Simulation summary

Calculations on tetragonal TiSi3C4 (space group P-4m2) (biaxial ε∥ = -2%, (001) plane) with HSEsol yield a computed energy gap of 1.7 eV.
Calculations on cubic PaSi3 (space group Fm-3m) (non-spin-polarized) with r2SCAN yield a computed energy gap of 0.0 eV.